## Ta2CN in P3m1
PET-OMAD-S (machine-learned potential) results
conventional cell volume (4 atoms): 53.40 Å³

## monoclinic ordered Mo₁.₅W₁.₅Pt in C2
MACE-MPA-0 (machine-learned potential) results
conventional cell volume: 251.6 Å³
number of atoms in the cell: 16

## hexagonal ScZr₂ in P6/mmm
PBEsol results
unit cell volume (3 atoms): 66.36 Å³

## hexagonal Ni₃CdGe₂ in P6/mmm
r2SCAN results
unit cell volume: 87.78 Å³
number of formula units Z: 1

## triclinic C₂₀H₄₄N₄NiO₄P₂S₄ in P1̄
r2SCAN+rVV10 results
unit cell volume: 777.4 Å³
number of atoms in the cell: 79

## monoclinic K₂Si₂O₅ in Cc
r2SCAN+D4 results
unit-cell volume (Z = 12): 1630 Å³

## tetragonal InLiO in P4/mmm
PW91 results
unit cell volume: 42.06 Å³
number of atoms in the cell: 3

## Eu2MgGa3 in Cm
r2SCAN results
unit cell volume (Z = 2): 281.4 Å³